Computed values

Formula  Symmetry  Method  Result
Al6InP4Sb3  Cm  r²SCAN+rVV10  cell volume V 683.8 Å³; number of atoms in the cell 28
ZnPrSbO  P4/nmm  r²SCAN+rVV10  cell volume (8 atoms) 166.6 Å³
VGeBi  I4mm  PBEsol  volume of the unit cell (6 atoms) 112.6 Å³
zirconium titanate (ZrTiO4)  Pc  SevenNet-0 (machine-learned potential)  unit cell volume 136.0 Å³; number of atoms in the cell 12